Computed values

With r²SCAN+U, we obtain for LiUF5 (No. 88) a cell volume V of 1439 Å³ and a number of formula units Z of 16.
With r2SCAN, we obtain for Sc2InN3 (No. 12) a cell volume V (24 atoms) of 283.3 Å³.
With r2SCAN, we obtain for YPt6Al (No. 123) a cell volume V of 127.8 Å³ and a number of formula units Z of 1.
With optB86b-vdW, we obtain for B2PAs (No. 115) a cell volume V of 51.05 Å³ and a number of atoms in the cell of 4.
Calculations on MoMg6 (No. 225) with MS-PBEl yield a cell volume V of 627.5 Å³ and a number of atoms in the cell of 28.
With r²SCAN+U, we obtain for Ac2NpO5 (C2/c) a cell volume V of 569.9 Å³ and a number of atoms in the cell of 32.
With r²SCAN+SOC, we obtain for ZnPbTi4N2 (No. 187) a cell volume V (8 atoms) of 112.1 Å³.
Calculations on BaO (P63/mmc) with r2SCAN yield a cell volume V (4 atoms) of 99.44 Å³ and a volume per atom of 24.86 Å³.
Calculations on LiLa2VO6 (No. 14) with PBE yield a cell volume V (Z = 2) of 241.4 Å³.
With r²SCAN+rVV10, we obtain for ScSbCl6 (No. 146) a cell volume V (hexagonal axes) of 657.6 Å³, a number of atoms in the cell of 24 and a volume per atom of 27.40 Å³.
With r²SCAN+U, we obtain for Tm9Cr3Sb4O28 (No. 3) a cell volume V of 526.7 Å³, a number of atoms in the cell of 44 and a volume per atom of 11.97 Å³.
With PBE, we obtain for fluorite-type nickel disilicide a cell volume V (Z = 4) of 161.3 Å³.